{"compound": "Cd3 Mg1 O4(110) surface", "space_group": "P-43m, no. 215", "system": "O-terminated, with 2 Cd beneath, from the bulk band edges", "method": "hybrid DFT (HSE06)", "surface IP [eV]": 6.7}
{"compound": "Fe2 K9 S7(100) surface", "space_group": "P213, no. 198", "system": "K-terminated, with KS beneath, from the bulk band edges", "method": "r²SCAN+rVV10", "surface IP [eV]": 3.0}
{"compound": "Cr1 Ho1 O6 Te1(10-12) surface", "space_group": "P-31c, no. 163", "method": "r²SCAN+U+rVV10", "remark": "4f levels left out", "surface IP [eV]": 5.4}
{"compound": "C3 Mg2(001) surface", "space_group": "Pnnm, no. 58", "system": "7.4 Å film", "method": "DFT-PBEsol", "surface IP [eV]": 3.8}
{"compound": "F3 In1 Zn1(021) surface", "space_group": "Cmcm, no. 63", "system": "F-terminated, with Zn beneath, from the bulk band edges", "method": "hybrid DFT (HSE06)", "surface IP [eV]": 5.7}
{"compound": "antiperovskite Ca3PbO(100) surface", "system": "terminated by a half-occupied layer of Ca2O, with CaPb beneath, from the bulk band edges", "method": "hybrid DFT (HSE06)", "remark": "The ionisation energy lies outside the usual range, so it may be wrong", "surface IP [eV]": 1.7}
{"compound": "Ba1 O12 Sr3 Ti4(101) surface", "space_group": "P4/mmm, no. 123", "system": "terminated by a half-occupied layer of SrO, with TiO2, SrO, TiO2 and BaO beneath, from the bulk band edges", "method": "DFT (r2SCAN)", "surface IP [eV]": 5.0}
{"compound": "orthorhombic HoFeO3(001) surface", "system": "O-terminated, with 2 O and Ho beneath, from the bulk band edges", "method": "r²SCAN+U", "remark": "4f levels left out", "surface IP [eV]": 5.5}